First-principles data

At the r2SCAN level, AuNb3Ta4 in #47 shows a resistivity times mean free path along worst axis of 12.9 ×10⁻¹⁶ Ω m². At the r2SCAN+rVV10 level, I41/amd Sn(100) on Pm-3m ScPd3(100), fit 3 shows a work of separation of 3.04 J/m², a shortest distance across of 2.63 Å and a contact potential of -0.551 eV. At the LDA level, CoMnRu4Sb2 in #123 (1/1 superlattice) shows a calculated band gap of 0.0 eV. According to r2SCAN, Al3SiSr in #107 (spin-orbit: if heavy) has a resistivity at 300 K of a square wire 8 nm wide in r2SCAN, with any correction for spin-orbit coupling of 26.1 μΩ cm.